CaMg9Ga3 [C2/m] by r²SCAN -> elastic constant (C11) 69.5 GPa, elastic constant (C12) 30.5 GPa, elastic constant (C13) 32.3 GPa, elastic constant (C22) 74.2 GPa, elastic constant (C23) 23.2 GPa, elastic constant (C33) 79.8 GPa
Fe3Rh2Pt3 [Immm] by r²SCAN -> elastic constant (C11) 306 GPa, elastic constant (C12) 197 GPa, elastic constant (C13) 190 GPa, elastic constant (C22) 288 GPa, elastic constant (C23) 166 GPa, elastic constant (C33) 288 GPa
SrSeO₃ [P2₁/m] by r²SCAN -> elastic constant (C44) 16.5 GPa, elastic constant (C55) 30.9 GPa, elastic constant (C66) 39.9 GPa, elastic constant (C15) 8.8 GPa, elastic constant (C25) 6.8 GPa, elastic constant (C35) 16.5 GPa
AlMg₁₁La [C2/m] by r²SCAN -> elastic constant (C44) 43.8 GPa, elastic constant (C55) 34.2 GPa, elastic constant (C66) 31.9 GPa, elastic constant (C15) -0.1 GPa, elastic constant (C25) -2.8 GPa, elastic constant (C35) 0.8 GPa
Fe₄Te₃Se [P1] by r²SCAN+rVV10 -> elastic constant (C44) 12.0 GPa, elastic constant (C55) 28.0 GPa, elastic constant (C66) 13.3 GPa, elastic constant (C14) -0.3 GPa, elastic constant (C15) -0.5 GPa, elastic constant (C16) -1.1 GPa
Zr₅Sb₃S [P6₃/mcm] by r²SCAN -> elastic constant (C11) 224 GPa, elastic constant (C12) 87.4 GPa, elastic constant (C13) 83.1 GPa, elastic constant (C33) 163 GPa, elastic constant (C44) 52.8 GPa
V₂CaO₆ [C222] by r²SCAN -> elastic constant (C44) 13.6 GPa, elastic constant (C55) 15.1 GPa, elastic constant (C66) 17.4 GPa
In2Te2S [Imm2] by r²SCAN+rVV10 and r²SCAN -> elastic constant (C44) 15.5 GPa, elastic constant (C55) 19.4 GPa, elastic constant (C66) 7.1 GPa
SnSc₂Se₄ [Fd-3m] by r²SCAN+rVV10 -> elastic constant (C11) 61.5 GPa, elastic constant (C12) 52.2 GPa, elastic constant (C44) 4.1 GPa
Y2Si3O3N4 [P-421m] by r²SCAN -> elastic constant (C11) 326 GPa, elastic constant (C12) 126 GPa, elastic constant (C13) 88.3 GPa, elastic constant (C33) 293 GPa, elastic constant (C44) 86.7 GPa, elastic constant (C66) 128 GPa
Hf4Mn2In5 [P2/m] by r²SCAN -> elastic constant (C46) 4.3 GPa
LuPdAl [P-62m] by r²SCAN -> elastic constant (C11) 147 GPa, elastic constant (C12) 77.0 GPa, elastic constant (C13) 107 GPa, elastic constant (C33) 120 GPa, elastic constant (C44) 58.0 GPa
RbCs₅I₆ [C2/m] by r²SCAN+rVV10 -> elastic constant (C11) 17.9 GPa, elastic constant (C12) 6.1 GPa, elastic constant (C13) 10.1 GPa, elastic constant (C22) 17.8 GPa, elastic constant (C23) 10.1 GPa, elastic constant (C33) 13.8 GPa
Ba2Pd2Ge [Fdd2] by r²SCAN -> elastic constant (C11) 55.5 GPa, elastic constant (C12) 45.3 GPa, elastic constant (C13) 33.0 GPa, elastic constant (C22) 84.7 GPa, elastic constant (C23) 37.3 GPa, elastic constant (C33) 73.0 GPa
GaBaGeH [P3m1] by r²SCAN -> elastic constant (C11) 122 GPa, elastic constant (C12) 22.5 GPa, elastic constant (C13) 24.1 GPa, elastic constant (C33) 71.1 GPa, elastic constant (C44) 41.4 GPa, elastic constant (C14) -17.6 GPa
IrSiS [P2₁] by r²SCAN -> elastic constant (C11) 337 GPa, elastic constant (C12) 83.6 GPa, elastic constant (C13) 95.1 GPa, elastic constant (C22) 377 GPa, elastic constant (C23) 84.1 GPa, elastic constant (C33) 356 GPa